{"formula": "Y2AuZn3", "sg": "Fmmm", "xc": "r2SCAN", "states at Fermi level with spin-orbit coupling [per eV per atom]": 0.58}
{"formula": "CaAu5Al2", "sg": "Immm, No. 71", "xc": "r2SCAN", "states at Fermi level with spin-orbit coupling [per eV per atom]": 0.32}
{"formula": "BaAu4In2Ga", "sg": "R-3m, No. 166", "xc": "r2SCAN", "states at Fermi level with spin-orbit coupling [per eV per atom]": 0.33}
{"formula": "Ca3Ce2PaP6", "sg": "C2/m, No. 12", "xc": "r2SCAN", "states at Fermi level with spin-orbit coupling [per eV per atom]": 0.87}
{"formula": "RaHgF5", "sg": "Immm, No. 71", "xc": "r2SCAN", "states at Fermi level with spin-orbit coupling [per eV per atom]": 0.25}
{"formula": "NiPt6Si2", "sg": "C2/m, No. 12", "xc": "r2SCAN", "states at Fermi level with spin-orbit coupling [per eV per atom]": 0.46, "cohesive energy with spin-orbit coupling [eV/atom]": 5.41}
{"formula": "Hf2Zr2Ni2In5", "sg": "P2/m, No. 10", "xc": "r2SCAN", "states at Fermi level with spin-orbit coupling [per eV per atom]": 0.47}
{"formula": "Rh2GaSn", "sg": "P4/mmm", "xc": "r2SCAN", "states at Fermi level with spin-orbit coupling [per eV per atom]": 0.35}
{"formula": "PtAgAu4", "sg": "Cmmm, No. 65", "xc": "r2SCAN", "states at Fermi level with spin-orbit coupling [per eV per atom]": 0.29}
{"formula": "Ba3Cu2Sn4", "sg": "C2/m", "xc": "r2SCAN", "states at Fermi level with spin-orbit coupling [per eV per atom]": 0.62}
{"formula": "K2CePaS4", "sg": "P2/m, No. 10", "xc": "r²SCAN+rVV10", "states at Fermi level with spin-orbit coupling [per eV per atom]": 0.50}
{"formula": "Zr2Ir2Ga", "sg": "C2/c, No. 15", "xc": "r2SCAN", "states at Fermi level with spin-orbit coupling [per eV per atom]": 0.68}
{"formula": "Pt2Cu5Ge", "sg": "Pbam", "xc": "r2SCAN", "states at Fermi level with spin-orbit coupling [per eV per atom]": 0.36}
{"formula": "NiTeSe2", "sg": "P1, No. 1", "xc": "r2SCAN", "states at Fermi level with spin-orbit coupling [per eV per atom]": 0.27}
{"formula": "TbAgPb", "sg": "P63mc", "xc": "r2SCAN", "states at Fermi level with spin-orbit coupling [per eV per atom]": 0.12}
{"formula": "Y6Bi5Se", "sg": "C2/m, No. 12", "xc": "r²SCAN+rVV10", "states at Fermi level with spin-orbit coupling [per eV per atom]": 0.22}
{"formula": "Mn2Au5", "sg": "C2/m, No. 12", "xc": "r2SCAN", "states at Fermi level with spin-orbit coupling [per eV per atom]": 0.25}
{"formula": "ordered Hf0.2Zr0.8Co", "sg": "P4/mmm, No. 123", "xc": "r2SCAN", "states at Fermi level with spin-orbit coupling [per eV per atom]": 0.50, "cohesive energy with spin-orbit coupling [eV/atom]": 5.49}
{"formula": "Sr2Rh3Sb4", "sg": "Fmmm, No. 69", "xc": "r2SCAN", "states at Fermi level with spin-orbit coupling [per eV per atom]": 0.43}
{"formula": "PtCuZn2", "sg": "P4/mmm, No. 123", "xc": "r2SCAN", "states at Fermi level with spin-orbit coupling [per eV per atom]": 0.34, "cohesive energy with spin-orbit coupling [eV/atom]": 3.37}
{"formula": "La3Rh8Sn", "sg": "R3m, No. 160", "xc": "r2SCAN", "states at Fermi level with spin-orbit coupling [per eV per atom]": 0.72}
{"formula": "Ta2NiB2", "sg": "Immm", "xc": "r2SCAN", "states at Fermi level with spin-orbit coupling [per eV per atom]": 0.43, "cohesive energy with spin-orbit coupling [eV/atom]": 7.12}
{"formula": "Hf3Zr2Ni2", "sg": "C2/m, No. 12", "xc": "r2SCAN", "states at Fermi level with spin-orbit coupling [per eV per atom]": 0.81, "cohesive energy with spin-orbit coupling [eV/atom]": 5.75}
{"formula": "Mg2Au8Al", "sg": "Immm, No. 71", "xc": "r2SCAN", "states at Fermi level with spin-orbit coupling [per eV per atom]": 0.28}